Calculated properties

compound  symmetry  theory  remark  result
Co3Pd2Ni3  Pmmm  PBEsol+DMFT  -  electronic heat capacity coefficient γ 304.80 mJ/(mol K²)
Ba6Sr2Cu7CoO24  Pmm2  r²SCAN  -  energy above hull 169 meV/atom; cohesive energy 4.43 eV/atom; states at Fermi level 0.35 per eV per atom; unenhanced Sommerfeld coefficient 32.8 mJ/(mol K²); density 6.40 g/cm³
amorphous Si–As–Se (15 at.% Si, 6 at.% As and 79 at.% Se)  -  r²SCAN+rVV10  a learned potential made the glass  vibrational entropy at 300 K 4.81 k_B per atom; zero-point energy 31.5 meV/atom
Ti-Pd-Zn-In compound TiPd₂Zn₂In  #164  r²SCAN  -  energy above hull 79 meV/atom; cohesive energy 3.47 eV/atom; states at Fermi level 0.68 per eV per atom; unenhanced Sommerfeld coefficient 9.66 mJ/(mol K²); density 8.84 g/cm³
Hf₂CoP (hafnium cobalt phosphide)  #38  PBEsol+DMFT  -  electronic heat capacity coefficient γ 11.076 mJ/(mol K²)
melilite-type Sm₂Be₂GeO₇  -  r²SCAN  -  isochoric heat capacity (50 K) 26 J/(mol K); isochoric heat capacity (100 K) 77 J/(mol K); isochoric heat capacity (200 K) 156 J/(mol K); isochoric heat capacity (298 K) 206 J/(mol K); isochoric heat capacity (600 K) 268 J/(mol K); isochoric heat capacity (1000 K) 287 J/(mol K)
Mg3RhAu2In3  P-62m  r²SCAN  -  energy above hull 10 meV/atom; cohesive energy 3.21 eV/atom; states at Fermi level 0.29 per eV per atom; unenhanced Sommerfeld coefficient 6.21 mJ/(mol K²); density 8.73 g/cm³; formation energy with spin-orbit coupling -0.482 eV/atom
Pd-Pt-In compound Pd₈PtIn₂  #12  r²SCAN  -  energy above hull 50 meV/atom; cohesive energy 4.26 eV/atom; states at Fermi level 0.61 per eV per atom; unenhanced Sommerfeld coefficient 15.8 mJ/(mol K²); density 12.22 g/cm³; formation energy with spin-orbit coupling -0.328 eV/atom